DFT results

| Formula | Symmetry | Case | Theory | Result |
|---|---|---|---|---|
| calcium yttrium selenide (Ca4YSe5) | I4/m | - | r2SCAN+rVV10 | reflectance (450 nm) 16 %; reflectance (550 nm) 12 %; reflectance (633 nm) 8 %; reflectance (650 nm) 7 % |
| iridium aluminum bismuth oxide (IrAl2BiO8) | Cmmm | in the IrIn2BiO8 lattice | DFT-HSE06 | calculated band gap 1.1 eV |